Simulation summary

DFT (r2SCAN) gives CsCl-type LiMg a colour CIELAB (L*) of 91, a colour CIELAB (a*) of -3, a colour CIELAB (b*) of 4 and a colour CIELAB (C*) of 5.
DFT (r2SCAN) gives LaRh6GeSi3 (P-6m2) a shear modulus of 89.0 GPa, a Young's modulus of 233 GPa, a Poisson ratio of 0.31, a density of 9.17 g/cm³, a hydrostatic bulk modulus of 204 GPa and a universal anisotropy index of 0.11.
r²SCAN+rVV10 predicts that the (001) surface of MgSn₃Te₄ (No. 123) (terminated by half a layer of SnTe over Sn) has an outer atoms move out from slab middle (Sn) of -0.49 Å and an outer atoms move out from slab middle (Te) of -0.20 Å.
hybrid DFT (HSE06) predicts that Bi₂KNaO₁₂Ti₄ (No. 38) has a calculated band gap of 4.4 eV.
r²SCAN+rVV10 predicts that C₈H₁₁BF₄N₆O₂ (No. 2) has a formation energy of -0.8 eV/atom.
DFT (r2SCAN) gives BaMg5Si3 (Cmcm) a reflectance (450 nm) of 55 %, a reflectance (550 nm) of 54 %, a reflectance (633 nm) of 52 % and a reflectance (650 nm) of 51 %.
PET-OMat-S+D3(BJ) (machine-learned potential) predicts that As₂Ga₃Sb (No. 119) has a lowest optical phonon at the zone centre (negative if imaginary) of 55.82 cm⁻¹, a mean lattice thermal conductivity at 300 K of 18.02 W/(m K), a lattice thermal conductivity across the c axis at 300 K of 19.89 W/(m K), a lattice thermal conductivity along the c axis at 300 K of 14.27 W/(m K) and a mean lattice thermal conductivity at 300 K with a single isotope of each element of 18.33 W/(m K).
r²SCAN+rVV10 gives Cl₆K₃Lu (No. 148) a mean electron effective mass of 0.53 m_e.
DFT (r2SCAN) predicts that the (100) surface of B₄Mn₂Mo (No. 71) (film 6.0 angstroms in thickness) has a net magnetic moment of 0.7 μB/atom.
hybrid DFT (HSE06) gives ErInO₃ (No. 185) (remark: 4f levels left out) a calculated band gap of 3.5 eV.
PET-OMat-S (machine-learned potential) predicts that MnCo4Te6 (R-3) (-3% biaxial strain in the (0001) plane) (remark: not the ground state) has an energy relative to the unstrained cell of 12.05 meV/atom and a mean in-plane stress, positive in tension of -3.391 GPa.
DFT (r2SCAN) gives cation-ordered orthorhombic N₂TiZn an elastic constant (C11) of 263 GPa, an elastic constant (C12) of 139 GPa, an elastic constant (C13) of 126 GPa, an elastic constant (C22) of 253 GPa, an elastic constant (C23) of 131 GPa and an elastic constant (C33) of 231 GPa.
DFT (r2SCAN) gives the (210) surface of Fe₂GaTa (No. 225) a work function of 4.2 eV.
r²SCAN-L gives CdHgMgSe₃ (No. 8) a calculated band gap of 0.9 eV.
DFT (r2SCAN) predicts that GdPS (No. 62) has a rms displacement along one axis at 298 K (Gd) of 0.074 Å, a rms displacement along one axis at 298 K (P) of 0.083 Å and a rms displacement along one axis at 298 K (S) of 0.077 Å.
PET-OMat-S (machine-learned potential) predicts that Pb₄SeTe₅Zn₂ (No. 156) has a lowest optical phonon at the zone centre (negative if imaginary) of -27.28 cm⁻¹.